First-principles data

With BSE on r²SCAN, we obtain for Ba2HfO4 (space group No. 139) an oxygen K-edge XANES linear dichroic signal of 1.17 Mb and a BSE core-exciton binding energy of the first O K-edge peak of -0.1 eV.